DFT results

rVV10 predicts that W2Sn2S3Se5 [Pm, no. 6] has a mean interatomic distance between tungsten and its 6 nearest neighbouring atoms of 2.581 Å.